DFT results

We ran r²SCAN on K2CuRh3F12 [C2/m, no. 12] and found that its conventional cell volume is 1134 Å³, its number of atoms in the cell is 72 and its volume per atom is 15.75 Å³.

We ran MACE-MPA-0 (machine-learned potential) on Ba2CdAs2 [Ibam] and found that its cell volume (Z = 4) is 664.6 Å³ and its volume per atom is 33.23 Å³.

We ran r²SCAN on CaCo2P2 [P4/nmm] and found that its unit cell volume (Z = 2) is 138.8 Å³ and its volume per atom is 13.88 Å³.

We ran HSE on GaAl3P2As2 [Amm2, no. 38] and found that its volume of the conventional unit cell is 346.9 Å³ and its number of formula units Z is 2.